At the r2SCAN+rVV10 with HSE06 band edges level, the RbHoSe2(10-14)/hexagonal MoTe2(0001) heterointerface, lattice match 2 (remark: 4f levels left out) shows a valence offset (film less substrate) of -0.0641 eV and a conduction offset (film less substrate) of 1.29 eV.
According to r2SCAN+rVV10 with HSE06 band edges, the BeS(110)/InP(110) heterointerface has a valence offset (film less substrate) of -1.06 eV and a conduction offset (film less substrate) of 1.64 eV.
At the r2SCAN+rVV10 with HSE06 band edges level, the MgSe(100)/CuGaS2(110) heterointerface shows a valence offset (film less substrate) of -0.791 eV and a conduction offset (film less substrate) of -0.438 eV.
At the r2SCAN+rVV10 with HSE06 band edges level, the hexagonal CdSe(0001)A/TiS2(0001) heterointerface shows a valence offset (film less substrate) of -0.734 eV and a conduction offset (film less substrate) of 0.109 eV.
At the r2SCAN+rVV10 with HSE06 band edges level, the Sr2Nb2O7(010)/Si(100) heterointerface shows a valence offset (film less substrate) of -3.35 eV and a conduction offset (film less substrate) of -0.419 eV.
According to r2SCAN+rVV10 with HSE06 band edges, Pnma TaVO5(101) on P63/mmc WSe2(0001) has a valence offset (film less substrate) of -3.46 eV and a conduction offset (film less substrate) of -1.38 eV.
According to r2SCAN+rVV10 with HSE06 band edges, the Sb2AsS2(20-1)/SiGe(110) heterointerface has a valence offset (film less substrate) of 0.41 eV and a conduction offset (film less substrate) of 0.01 eV.
At the r2SCAN+rVV10 with HSE06 band edges level, the Ge2Sb2Te5(0001)/CaHBr(001) heterointerface shows a valence offset (film less substrate) of 2.60 eV and a conduction offset (film less substrate) of -2.22 eV.